We ran r2SCAN with HSE06's shift on amorphous tantalum lutetium aluminum oxide (Ta0.54Lu0.35Al0.11O2.04) (remark: a learned potential made the glass) and found that its computed Tauc-plot optical bandgap is 4.889 eV and its refractive index n at λ = 633 nm is 2.034.